Simulation summary

orthorhombic LiTlSnO4 in Pmc21, no. 26 by HSE06 hybrid DFT => 300 K lattice thermal conductivity (LTC) along a from the Peierls–Boltzmann equation using HSE06 7.78 W/(m·K), κL along b at room temperature (BTE, HSE06) 3.57 W/(m·K), BTE-predicted c-direction phonon thermal conductivity κph at room temperature in HSE06 3.55 W/(m·K), cutoff MFP giving half of the total lattice thermal conductivity at room temperature by the BTE with the HSE06 hybrid functional 25.2 nm, directionally averaged lattice thermal conductivity κL of the isotopically pure crystal at room temperature from the HSE06 phonon BTE 5.00 W/(m·K), Γ_4ph/Γ_total of heat-carrying modes (300 K, BTE, HSE06) 7.0 %